Simulation summary

| crystal | space group | system | method | remark | result |
|---|---|---|---|---|---|
| Y2PdO4 | Pbca | - | r2SCAN meta-GGA | - | EFG V<sub>zz</sub> (Y) 4.67 ×10²¹ V/m²; EFG asymmetry (Y) 0.86 |
| ZrGeO4 | Cmmm | -0.75% biaxial strain in the (001) plane | HSE06 hybrid DFT | - | computed lowest direct bandgap 3.163 eV; ΔE vs. the undeformed cell 1.681 meV atom⁻¹; half-trace of the in-plane stress tensor (compression negative) -3.042 GPa |
| Mg<sub>2</sub>AgCs<sub>2</sub>F<sub>7</sub> | I4/mmm | - | r2SCAN meta-GGA | - | cell volume per atom 15.6 Å3/atom |
| LiSbS | P2<sub>1</sub>/m | - | HSE06 hybrid DFT | - | computed band gap in the presence of spin-orbit coupling 0.22 eV |
| scandium orthoaluminate perovskite | Pnma | - | B3LYP | - | computed smallest direct gap 6.89 eV |
| Sn<sub>3</sub>Lu<sub>5</sub> | P6<sub>3</sub>/mcm | point defect Ti<sub>Lu</sub> (8-fold site), 5% Ti | r2SCAN meta-GGA | - | near-Fermi-level density of states (DOS, window half-width ≈ 0.4 eV) 0.473 states/eV per atom; spin polarization near E<sub>F</sub> 9.20 %; net magnetic moment of the simulation cell (spin only) 2.905 μ_B; highest spin moment of any atom 1.265 μ_B |
| AlCl5 | Cm | - | r2SCAN+SOC | - | spin splitting of the valence band 0.00 meV; spin splitting of the conduction band 0.00 meV |
| cubic Y2O3 | Ia-3 | - | an estimate of Ce³⁺'s light (r2SCAN+U ΔSCF and a learned potential's force constants) | - | estimated Ce³⁺ Stokes shift 0.46 eV; estimated FWHM of each of the two Ce³⁺ emission bands at 300 K 293 meV |
| ordered Mg<sub>0.5</sub>Hg<sub>0.5</sub>SnAs<sub>2</sub> | I-4 | point defect Al<sub>Sn</sub>, site 2b at 0 0 0.5 | r2SCAN+rVV10 with HSE06 band edges | - | acceptor level (−1/0) above E<sub>v</sub> 0.01 eV; acceptor level (−1/0) below E<sub>c</sub> 0.44 eV |
| CaMgSi<sub>2</sub>O<sub>6</sub> (calcium magnesium disilicate) | C2/c | point defect Si<sub>Mg</sub> | r2SCAN with HSE06 band edges | further charges may be stable | E<sub>ZPL</sub> (hole capture, initial charge +1) 4.67 eV; lattice relaxation energy for hole capture by the +1 charge state 2.53 eV; average phonon energy for hole capture in charge state +1 65 meV; lower bound on the HR factor for hole capture at charge +1 39.0; classical barrier ΔE<sub>b</sub> for non-radiative hole capture in the +1 charge state 0.45 eV; peak photon energy emitted if hole capture by the +1 charge state is radiative 2.13 eV |
| Pm-3m Ni<sub>3</sub>Ge(100)/I4/mmm bismuth oxyselenide (112) | - | - | r2SCAN+rVV10 | - | d<sub>min</sub> (film–substrate) 1.98 Å |
| MoGa<sub>2</sub>MnO<sub>6</sub> | C2/c | at 600 K | r2SCAN+U | - | phonon frequency at 50% of cumulative κ<sub>lat</sub> (grain size 100 nm) 76 1/cm; phonon frequency at 90% of cumulative κ<sub>lat</sub> (grain size 100 nm) 210 1/cm |
| NpNa<sub>2</sub>RbBr<sub>6</sub> | R3 | - | r2SCAN+rVV10 | - | absolute local spin moment on Np including SOC 3.64 μ_B; spin contribution to the total magnetic moment with SOC 3.88 μB per formula unit |
| Sc6As5S | C2/m | - | r2SCAN meta-GGA | - | incompressibility 94 GPa |
| Zn<sub>4</sub>ZrY<sub>5</sub> | P4/mmm | - | r2SCAN meta-GGA | - | N(E<sub>F</sub>) 0.91 per eV per atom |
| CsHS<sub>3</sub> | P2<sub>1</sub> | - | HSE06 hybrid DFT | - | computed smallest direct gap 3.09 eV; computed band gap in the presence of spin-orbit coupling 2.80 eV |
| ZnMoO<sub>4</sub> (zinc molybdenum oxide) | P2<sub>1</sub>/c | - | r2SCAN shifted to the HSE06 gap | - | index of refraction for 589 nm light polarized perpendicular to the bc-plane 2.04; RI at 589 nm (along b) 2.06; n<sub>c</sub>(589 nm) 2.07 |
| V<sub>2</sub>CoBaNa<sub>2</sub>O<sub>8</sub> | P-3 | - | r2SCAN+U shifted to the HSE06 gap | - | direct absorption onset at α = 1 μm⁻¹ 4.01 eV; computed absorption onset relative to the band gap 0.34 eV; direct absorption onset at α = 10 μm⁻¹ 4.35 eV; coefficient of direct absorption for 589 nm light 0.00 per μm; ideal solar cell efficiency η (thickness L = 0.5 μm, direct absorption) 0.0 % |
| Rh<sub>6</sub>RuFe | P4/mmm | - | r2SCAN meta-GGA | - | slope of ln(magnetic moment) vs. ln(volume) 0.75; bulk modulus of elasticity 267 GPa |
| Al<sub>2</sub>AmCmO<sub>6</sub> | Imm2 | - | r2SCAN meta-GGA | - | distance to the convex hull 9 meV atom⁻¹; E<sub>coh</sub> 6.41 eV/atom; theoretical density 10.06 g/cm3; net magnetic moment 1 μB per formula unit; formation energy per atom including spin-orbit coupling -3.385 eV/atom |
| BaMnBiF | P4/nmm | - | r2SCAN+rVV10 | - | EFG V<sub>zz</sub> (Ba) 4.39 ×10²¹ V/m²; EFG asymmetry (Ba) 0.00; Ba NQCC (absolute value) 25.1 MHz; max. NQR freq. (Ba) 12.5 MHz; EFG V<sub>zz</sub> (Mn) 0.76 ×10²¹ V/m²; EFG asymmetry (Mn) 0.00 |
| Ag<sub>2</sub>KTe<sub>2</sub> | P2<sub>1</sub>/m | (001) surface | r2SCAN+rVV10 | - | WF 4.82 eV |
| C15H10AgN5O4 | P21, #4 | - | r2SCAN+rVV10 | - | number of electrons in occupied 4d states per Ag atom 9.8; centroid of the occupied Ag 4d PDOS (E<sub>VBM</sub> = 0) -2.07 eV; number of electrons in occupied 2p states per C atom 2.6; centroid of the occupied C 2p PDOS (E<sub>VBM</sub> = 0) -5.27 eV; number of electrons in occupied 2p states per O atom 4.5; centroid of the occupied O 2p PDOS (E<sub>VBM</sub> = 0) -3.91 eV |
| SbSiTe3 | R-3 | - | r2SCAN meta-GGA | - | r2SCAN λ<sub>ep</sub> at 0.05 e⁻/atom doping 1.29; ω<sub>log</sub> (r2SCAN, electron doping of 0.05 e/atom) 7.1 meV; superconducting T<sub>c</sub> from an anisotropic r2SCAN calculation with 0.05 extra electrons/atom 8.8 K; superconducting critical temperature T<sub>c</sub> with 0.05 added electrons per atom in r2SCAN 8.5 K |
| AlInAsBi | Pmm2 | - | GGA-PBEsol | - | incompressibility 49 GPa |
| RhRbCs<sub>2</sub>Cl<sub>6</sub> | Fm-3m | - | r2SCAN+rVV10 | - | mean net atomic charge of Cs from Bader analysis 0.88 e; mean net atomic charge of Rb from Bader analysis 0.85 e; mean net atomic charge of Rh from Bader analysis 1.05 e; mean net atomic charge of Cl from Bader analysis -0.61 e |
| Zn<sub>2</sub>PdLaSi | Imm2 | - | PET-OMat-S (machine-learned potential) | - | G<sub>Hill</sub> 31.24 GPa; Young's modulus (Voigt–Reuss–Hill average) 83.83 GPa; Poisson's ratio ν<sub>H</sub> in the Hill approximation 0.342; longitudinal wave velocity of the polycrystalline aggregate 4.307 km/s; shear sound speed (polycrystalline) 2.113 km/s; θ<sub>D</sub>^el 263.9 K |
| RbCs<sub>2</sub>Sb<sub>2</sub>Br<sub>9</sub> | P-3m1 | - | r2SCAN+rVV10 | - | number of electrons in occupied 5p states per Sb atom 2.2; number of electrons in occupied 4p states per Br atom 5.5; centroid of the occupied Br 4p PDOS (E<sub>VBM</sub> = 0) -2.41 eV |
| InPd<sub>5</sub>As | P4/mmm | (112) surface, terminated by 2 Pd over PdInAs | r2SCAN meta-GGA | - | WF 4.73 eV |
| La2(SO4)3 | C2/c | - | r2SCAN meta-GGA | - | B/G 2.01; longitudinal elastic wave velocity (v<sub>l</sub>) 4.89 km/s; sound velocity v<sub>T</sub> (shear mode) 2.68 km/s; average acoustic velocity 2.98 km/s; Debye temperature T<sub>D</sub> 362 K; κ<sub>min</sub> 0.95 W/m-K |
| ordered Ta<sub>0.5</sub>Nb<sub>0.5</sub>P | Pc | (010) surface, 9.4 Å film | HSE06 hybrid DFT | - | computed bandgap energy 0.22 eV |
| PtCs<sub>2</sub>P<sub>2</sub> | Cmcm | - | r2SCAN+rVV10 | - | effective hole mass along the crystallographic c axis 0.26 m₀; hole mass along the a-axis 12 m₀; hole effective mass along [010] 25 m₀ |